DFT results

crystal & space group & case & theory & remark & result \\
\hline
S4Te3Y4 & #12 & - & r²SCAN+rVV10 & without LO-TO splitting & highest zone-center phonon frequency 327 cm-1 \\
beta-Ga2O3 & C2/m & Mg on Ga's site next to Zn on Ga's site & r2SCAN & the host may rearrange around Mg_Ga–Zn_Ga(+1) & transition level above valence band (+1/0) -0.09 eV \\
AlCrIrO6 & #102 & - & r²SCAN+U & - & shear modulus 122 GPa; Young's modulus 314 GPa; Poisson ratio 0.28; density 6.96 g/cm³; hydrostatic bulk modulus 241 GPa; universal anisotropy index 1.5 \\
I-42d AgInS2(110) on I-42d ZnSnP2(110) & - & - & r²SCAN+rVV10 & - & work of separation 1.53 J/m²; shortest distance across 2.40 Å; interface dipole 0.24 eV \\
FePd3Zn2 & #123 & - & PBEsol+DMFT & - & largest lasting moment of a d shell in the paramagnet 2.829 μB; largest instantaneous moment of a d shell 2.929 μB \\
CsI3Zn & #36 & - & r²SCAN+rVV10 & - & mean Bader charge (Cs) 0.84 e; mean Bader charge (Zn) 0.80 e; mean Bader charge (I) -0.55 e \\
CaGa2NiRu & #119 & Ru-99 Moessbauer spectrometry & r2SCAN & - & isomer shift against Ru metal (Ru) -0.37 mm/s; quadrupole coupling (Ru) 0.39 mm/s; field gradient Vzz (Ru) 5.05 ×10²¹ V/m²; field gradient's asymmetry (Ru) 0.00 \\
C3H9Cl3MnN2O2 & #29 & - & HSE06 & - & theoretical least direct gap 5.26 eV \\
IrMo4RuW2 & #47 & - & PBEsol & - & volume 15 Å³/atom \\
F6NaO2Re2 & #12 & - & r2SCAN & - & field gradient Vzz (Na) 0.88 ×10²¹ V/m²; field gradient's asymmetry (Na) 0.60; quadrupole coupling size (Na) 2.22 MHz; highest NQR line (Na) 1.17 MHz; field gradient Vzz (Re) -56.0 ×10²¹ V/m²; field gradient's asymmetry (Re) 0.13 \\
CaCoF5 & Cm & - & r²SCAN+U & - & theoretical band gap 2.7 eV \\
BeCdTe2 & #26 & - & r²SCAN+rVV10 & - & rms displacement at 298 K (Cd, a) 0.136 Å; rms displacement at 298 K (Cd, b) 0.128 Å; rms displacement at 298 K (Cd, c) 0.125 Å; rms displacement at 298 K (Be, a) 0.124 Å; rms displacement at 298 K (Be, b) 0.121 Å; rms displacement at 298 K (Be, c) 0.115 Å \\
Ca2PdPt4Ge3 & P-4m2 & - & r2SCAN & - & reflectance (450 nm) 46 %; reflectance (550 nm) 54 %; reflectance (633 nm) 58 %; reflectance (650 nm) 58 % \\
MgSnN2 & I-42d & - & r2SCAN & - & hole mass (in the ab plane) 1.5 m_e; hole mass (along c) 1.4 m_e \\
monoclinic BiS2 (10-1) grown on cubic CdS (100) & - & - & r²SCAN+rVV10 & - & work of separation 1.02 J/m²; shortest distance across 2.46 Å; interface dipole -0.00719 eV \\
colquiriite-type CaF6GaLi & - & - & r2SCAN & - & rms displacement at 298 K (Li, c) 0.140 Å; rms displacement at 298 K (Li, perpendicular to c) 0.111 Å; rms displacement at 298 K (Ca, c) 0.081 Å; rms displacement at 298 K (Ca, perpendicular to c) 0.095 Å; rms displacement at 298 K (Ga, c) 0.087 Å; rms displacement at 298 K (Ga, perpendicular to c) 0.080 Å \\
AlGaMgSeTe3 & #1 & - & r²SCAN+rVV10 & - & elastic constant (C11) 49.8 GPa; elastic constant (C12) 22.0 GPa; elastic constant (C13) 29.0 GPa; elastic constant (C22) 49.3 GPa; elastic constant (C23) 28.7 GPa; elastic constant (C33) 47.5 GPa \\
GeNiZr4 & #97 & - & HSE06 & - & theoretical band gap 0.0 eV \\
HfIr2 & C2/m & - & r2SCAN & - & states at the Fermi level 0.39 per eV per atom \\
hexagonal Gd2O3 & P-3m1 & +1.6% biaxial strain in the (11-20) plane & PBEsol & - & hole mass (harmonic mean over directions) 1.012 m_e; largest spin moment on one atom 6.779 μB; energy relative to the unstrained cell 3.751 meV/atom; mean in-plane stress, positive in tension 2.914 GPa \\
AgCo4Sc5 & #123 & NSP calculation & r2SCAN & - & density 5.94 g/cm³; cohesive energy 4.43 eV/atom; states at Fermi level 0.468 per eV per atom \\
Ag2GaInSe2Te2 & #1 & - & r²SCAN's bands fitted to HSE06's (with spin-orbit coupling) & - & band gap of the bands used, in HSE06 with spin-orbit coupling 0.94 eV \\
Mg2HfSnO6 & R3 & - & r²SCAN + spin-orbit coupling & - & valence spin splitting 29 meV; conduction spin splitting 0.00 meV \\
Cs2AcNpSe4 & P2/m & - & r²SCAN+rVV10 & - & electron density of states mass 0.50 m_e; effective density of conduction states at 300 K 8.9e+18 per cm³; distance to the next conduction band of its spin 0.05 eV; distance to the conduction bottom of the other spin 0.22 eV; hole mass 0.85 m_e; hole density of states mass 1.1 m_e \\